Computed values

DFT-PBEsol gives CsPbInBrCl5 (P1) a cell volume V of 328.6 Å³ and a number of atoms in the cell of 9.

r2SCAN+rVV10 predicts that IrSCl (Pmmn, No. 59) has a cell volume V of 118.5 Å³ and a number of atoms in the cell of 6.

DFT-r2SCAN gives LaAg2Sn2 (P4/nmm, No. 129) a cell volume V (Z = 2) of 246.5 Å³ and a volume per atom of 24.65 Å³.

PET-OMat-S (machine-learned potential) predicts that ZrSiCSn (Pmm2, No. 25) has a cell volume V (Z = 1) of 75.38 Å³ and a volume per atom of 18.85 Å³.

DFT-r2SCAN gives Y2NbCu6 (P6/mmm, No. 191) a cell volume V (9 atoms) of 143.6 Å³.

DFT-PBE gives TiPtCuAl3 (Amm2, No. 38) a cell volume V of 177.7 Å³ and a number of atoms in the cell of 12.

DFT-r2SCAN predicts that Ti2O3(OH)2·2H2O (C2/m) has a cell volume V (90 atoms) of 801.0 Å³ and a volume per atom of 8.900 Å³.

EAM (force field) predicts that TaMo7 (P2/m, No. 10) has a cell volume V (Z = 1) of 126.8 Å³.

DFT-PBEsol predicts that Al3GaTe4 (I422) has a cell volume V (16 atoms) of 422.8 Å³ and a volume per atom of 26.42 Å³.

DFT-r2SCAN gives V4FeGe3 (I4/mcm) a cell volume V (Z = 4) of 443.2 Å³.

MACE-MPA-0 (machine-learned potential) predicts that Cs3RbOI2 (Immm, No. 71) has a cell volume V of 644.4 Å³ and a number of formula units Z of 2.

PBEsol+U predicts that HfSi3O8 (R3m) has a cell volume V (hexagonal axes) of 720.9 Å³ and a number of formula units Z of 3.

DFT-r2SCAN gives Hf2Ti2MoIr3 (I-4m2, No. 119) a cell volume V of 259.3 Å³, a number of formula units Z of 2 and a volume per atom of 16.21 Å³.

DFT-PBEsol predicts that V4N (Pm-3m) has a cell volume V of 58.73 Å³, a number of atoms in the cell of 5 and a volume per atom of 11.75 Å³.

r2SCAN+rVV10 predicts that Mg2PdAgGeSb (P21/m, No. 11) has a cell volume V of 231.8 Å³, a number of atoms in the cell of 12 and a volume per atom of 19.32 Å³.

DFT-PBEsol gives BaCaPd (P21/m) a cell volume V of 212.8 Å³ and a number of atoms in the cell of 6.

DFT (LDA) predicts that Sr2TiSnO6 (C2/m, No. 12) has a cell volume V of 245.6 Å³, a number of formula units Z of 2 and a volume per atom of 12.28 Å³.

DFT-r2SCAN predicts that NiPdIn4 (P4/mmm, No. 123) has a cell volume V of 124.0 Å³, a number of formula units Z of 1 and a volume per atom of 20.67 Å³.

PET-OMAD-S (machine-learned potential) gives ZnSnO3 (R32, No. 155) a cell volume V (hexagonal axes, Z = 6) of 341.9 Å³.

revTPSS gives Pb2H3I (P-3m1) a cell volume V of 114.1 Å³, a number of atoms in the cell of 6 and a volume per atom of 19.02 Å³.

DFT-PBE predicts that TiFe (Pm-3m, No. 221) has a cell volume V (2 atoms) of 25.75 Å³.

r2SCAN+U predicts that MgMn7O12 (Pa-3, No. 205) has a cell volume V of 833.6 Å³ and a number of formula units Z of 4.

DFT-r2SCAN predicts that Re3As7 (Im-3m, No. 229) has a cell volume V of 680.0 Å³, a number of atoms in the cell of 40 and a volume per atom of 17.00 Å³.

DFT-r2SCAN gives Mo12IrPt3 (Fm-3, No. 202) a cell volume V (64 atoms) of 991.8 Å³.